Calculated properties

G0W0@r2SCAN (with r2SCAN's spin-orbit coupling added) gives AuAlTe2 [Ibam, orthorhombic] a computed ΔEg (direct minus fundamental, SOC-corrected G0W0) of 0.00 eV.